[DFT (r2SCAN)] orthorhombic calcium zirconium oxide (Pnma): net magnetic moment = 0.00 μB/formula unit